formula  space group  system  functional  1/τ_POP (electrons, pure crystal, 600 K) [per ps]
Hg₂Se₅  C2  temperature: 600, bands: hse06, carriers: electrons, doping: 19  AMSET without the carriers' screening of phonons (r2SCAN's bands fitted to HSE06's, with spin-orbit coupling)  158.9